Calculated properties

compound & space group & functional & result \\
\hline
cubic cadmium hafnium nitride CdHf$_3$N$_4$ & No. 221 & DFT (PBEsol) & lowest ω$_{opt}$(Γ) (< 0 if imaginary) 107.9 cm⁻¹; directionally averaged linear coefficient of thermal expansion (CTE) at 300 K 6.909 10⁻⁶/K; mean Gruneisen parameter ⟨γ⟩ (300 K) 1.879; heat capacity at constant pressure (300 K) 163.04 J/(mol K); standard entropy at 298.15 K 183.84 J/(mol K) \\
tetragonal magnesium nickel chromium oxide Mg$_6$NiCrO$_8$ & No. 123 & r2SCAN+U & formation energy relative to the convex hull 117 meV per atom; density of states at the Fermi level 0.06 per eV per atom; bare electronic specific heat coefficient γ 2.4 mJ/(mol K²); ρ 4.24 g/cc \\